Computed values

Ti2CoCu [I4/mmm] / DFT (PBEsol) / conventional cell volume 213.2 Å³ / number of formula units Z 4 / volume per atom 13.32 Å³
monoclinic Si2CGe [Cm] / GFN1-xTB (tight binding) / conventional cell volume (Z = 4) 259.1 Å³
Ni6Cu4AlGa [C2/m] / DFT (PBEsol) / conventional cell volume (24 atoms) 265.6 Å³
triclinic V7O12 [P-1] / r2SCAN+U / conventional cell volume 191.1 Å³ / number of formula units Z 1
monoclinic GaInSTe [Pm] / DFT (PBE) / conventional cell volume (8 atoms) 248.4 Å³
LaAlSeS [Pm] / PET-MAD-S 1.6+D3(BJ) (machine-learned potential) / conventional cell volume (Z = 2) 184.1 Å³
tetragonal K2TeBr4I2 [I4/m] / PET-OMat-S (machine-learned potential) / conventional cell volume (18 atoms) 723.9 Å³
PtTeBr2 [P21/m] / r2SCAN+rVV10 / conventional cell volume (Z = 2) 229.0 Å³ / volume per atom 28.62 Å³
monoclinic Ni3Co4 [Cm] / PET-OMat-S (machine-learned potential) / conventional cell volume 151.2 Å³ / number of atoms in the cell 14 / volume per atom 10.80 Å³
hexagonal CrRaO3 [P6_3/mmc] / r2SCAN+U / conventional cell volume 144.8 Å³ / number of formula units Z 2
orthorhombic BiAgSb2Te4 [Pmmm] / r2SCAN meta-GGA / conventional cell volume (Z = 1) 243.7 Å³ / volume per atom 30.46 Å³
α-zirconium monosilicide [Pnma] / PET-OMAD-S (machine-learned potential) / conventional cell volume 138.3 Å³ / number of atoms in the cell 8 / volume per atom 17.29 Å³
hexagonal BiSnRb [P-6m2] / r2SCAN+rVV10 / conventional cell volume 240.2 Å³ / number of atoms in the cell 6
rhombohedral ScInO3 [R3c] / MACE-MPA-0 (machine-learned potential) / conventional cell volume (hexagonal axes) 378.7 Å³ / number of atoms in the cell 30
PtSe2 [P-3m1] / HSEsol / conventional cell volume 63.57 Å³ / number of atoms in the cell 3 / volume per atom 21.19 Å³
HfTiAg10 [I4/mmm] / HISS / conventional cell volume 433.8 Å³ / number of atoms in the cell 24 / volume per atom 18.07 Å³
Sc2Sn [P63/mmc] / PET-OMat-S (machine-learned potential) / conventional cell volume 137.1 Å³ / number of atoms in the cell 6 / volume per atom 22.85 Å³
tetragonal AgMnHf [I4mm] / MACE-MPA-0 (machine-learned potential) (remark: doubtful: it relaxed to a cell whose proportions differ from the given one's by over 8%) / conventional cell volume 106.0 Å³ / number of formula units Z 2
LiBiOCl2 [P4/nmm] / r2SCAN+rVV10 / conventional cell volume (10 atoms) 187.2 Å³ / volume per atom 18.72 Å³
monoclinic Au2CoRh [C2/m] / SevenNet-l3i5 (machine-learned potential) / conventional cell volume 124.6 Å³ / number of formula units Z 2
monoclinic Ti2H [C2/m] / PET-OMAD-S (machine-learned potential) / conventional cell volume 68.69 Å³ / number of formula units Z 2
tetragonal AuPd2Fe [P4/mmm] / r2SCAN meta-GGA / conventional cell volume 60.20 Å³ / number of atoms in the cell 4
monoclinic TaLuCa2N4 [P2/c] / HSE06 hybrid DFT / conventional cell volume 209.4 Å³ / number of formula units Z 2
rhombohedral Ni4FeGeTe2 [R3m] / r2SCAN meta-GGA / conventional cell volume (hexagonal axes) 410.2 Å³ / number of formula units Z 3 / volume per atom 17.09 Å³
cubic NiNbSi [F-43m] / PET-OMat-S (machine-learned potential) / conventional cell volume 182.6 Å³ / number of atoms in the cell 12
WMo3SSe7 [P3m1] / r2SCAN+D3(BJ) / conventional cell volume 241.7 Å³ / number of atoms in the cell 12
orthorhombic PtW [Pmma] / DFT-LDA / conventional cell volume (4 atoms) 59.32 Å³ / volume per atom 14.83 Å³
BAl2As3 [I-4m2] / PBE+D3(BJ) / conventional cell volume 235.0 Å³ / number of formula units Z 2 / volume per atom 19.58 Å³
trigonal ZnLiNaS2 [P3m1] / HSE06 hybrid DFT / conventional cell volume 92.15 Å³ / number of formula units Z 1
orthorhombic SrTiO3 (strontium titanium oxide) [Amm2] / PET-MAD-S 1.6+D3(BJ) (machine-learned potential) / conventional cell volume 118.1 Å³ / number of formula units Z 2
tetragonal Ga4V5 [I4/mmm] / MACE-MPA-0 (machine-learned potential) / conventional cell volume (18 atoms) 255.7 Å³
Zr6RuSn2 [P-3m1] / r2SCAN meta-GGA / conventional cell volume 197.3 Å³ / number of atoms in the cell 9